Hg-1234 (Ba2Ca3Cu4HgO10) by Boltzmann equation in r²SCAN+U (remark: without scattering by spins) → ratio of the lattice thermal conductivity in r2SCAN+U at 300 K in the best direction to that in the worst 2.8, lattice thermal conductivity in r2SCAN+U at 300 K in the worst direction 1.67 W/(m K), mean lattice thermal conductivity at 300 K by the Boltzmann equation in r2SCAN+U 3.68 W/(m K)
Na3MoO4 [Pmn21] by Boltzmann equation in r²SCAN+U (remark: without scattering by spins) → ratio of the lattice thermal conductivity in r2SCAN+U at 300 K in the best direction to that in the worst 1.45, lattice thermal conductivity in r2SCAN+U at 300 K in the worst direction 2.64 W/(m K), mean lattice thermal conductivity at 300 K by the Boltzmann equation in r2SCAN+U 3.37 W/(m K)